Formula	Space group	Case	Theory	Cubic-to-harmonic force ratio in percent at classical thermal displacements	% of heat-carrying phonon scattering from 4ph processes	Wigner coherence term as a percentage of total κ_L
O5Se2Ti2Y2	No. 139	at T = 600 K	r²SCAN	23	15	20
LaAgOSe	P4/nmm	at 300 K	r²SCAN	18	14	9
AgCu2PSe4	No. 121	at T = 300 K	r²SCAN	24	29	24
spinel cobalt manganite	-	at T = 300 K	r2SCAN+U	17	5	2
GaLaOS2	No. 29	at T = 600 K	r²SCAN	24	9	11
F6Rb2Th	No. 189	at T = 300 K	r²SCAN	20	15	11
BiInLa2O7	No. 74	at T = 600 K	r²SCAN	22	13	21
O8Sn3Sr2	No. 186	at T = 600 K	r²SCAN	22	6	19
BCsLi2S3	No. 62	at T = 300 K	r²SCAN	20	22	36
As4Ca3Cu2Mg2	No. 164	at T = 600 K	r²SCAN	28	12	11
MgMnHfSe4	Imma	at 300 K	r²SCAN	21	11	11
NiSb2O6	P42/mnm	at 300 K	r2SCAN+U	13	3	1
F4La2S	No. 166	at T = 300 K	r²SCAN	16	9	12
GaInSe4Zn	No. 82	at T = 300 K	r2SCAN+rVV10	19	8	1
CuInS4Y2	No. 63	at T = 300 K	r²SCAN	20	23	18
B2CoO6Si	No. 148	at T = 600 K	r2SCAN+U	15	9	6